Calculated properties

Al2S3 in R-3c / HSE06 / calculated band gap 3.4 eV; vs experiment: Al2S3 (α, P61): band gap 4.1 eV (300 K)
C20H20MnN2O8 in P-1 / HSE06 / calculated band gap 2.3 eV
monoclinic Mo3Eu2O12 / r2SCAN / calculated band gap 0.6 eV
ordered Sn0.25Si0.75STe in P1 / HSE06+D3(BJ) / calculated band gap 1.8 eV
ordered Au2Si0.25Ge0.75S3 in P1, cell parameters taken from Ag8SiGe3S12 / HSE06 / calculated band gap 2.3 eV
As2O5 in C2/c / DD-RSH-CAM with spin-orbit coupling / calculated band gap 5.4 eV
HgNa2K2As2 in R-3m / DD-r2SCANH / calculated band gap 1.9 eV
MnCaTl2Br6 in R-3 / HSE06 / calculated band gap 4.5 eV